Simulation summary

r²SCAN+rVV10 predicts that RbYHgI6 [P312] has an energy above the ground-state hull of 60 meV/atom, a cohesive energy of the solid of 2.79 eV per atom, a density of 4.66 g/cm3 and a formation energy with SOC of -1.149 eV per atom.